Calculated properties

Within r²SCAN, Ca2CePaP4 (P2/m) is found to have an absolute local spin moment on Ce including SOC of 0.81 μ_B and a total ms (with SOC) of 0.89 μB per formula unit.

Within r2SCAN+U, AcNiReO₆ (P312) is found to have an absolute local spin moment on Ni including SOC of 1.67 μ_B and a total ms (with SOC) of 2.00 μB per formula unit.

Na₃Ce₂PaS₆ (C2/m) was studied in r²SCAN, where its absolute local spin moment on Ce including SOC equals 1.10 μ_B, its absolute local spin moment on Pa including SOC equals 1.00 μ_B and its total ms (with SOC) equals 3.86 μB per formula unit.

Within r²SCAN, La₂YbNbO₆ (P2₁/c) is found to have an absolute local spin moment on Nb including SOC of 0.49 μ_B and a total ms (with SOC) of 1.06 μB per formula unit.

U₂ClF₆ (C2/m) was studied in r2SCAN+U, where its absolute local spin moment on U including SOC equals 2.02 μ_B and its total ms (with SOC) equals 4.78 μB per formula unit.

Within r²SCAN, Ra3IrO6 (C2/m) is found to have an absolute local spin moment on Ir including SOC of 1.13 μ_B and an absolute local spin moment on O including SOC of 0.15 μ_B.

Within r2SCAN+rVV10, Tl₃Hg₂USe₆ (C2/m) is found to have an absolute local spin moment on U including SOC of 1.28 μ_B.

Within r2SCAN+U+rVV10, Tl3CuMn2Cl8 (P-3m1) is found to have an absolute local spin moment on Mn including SOC of 4.26 μ_B.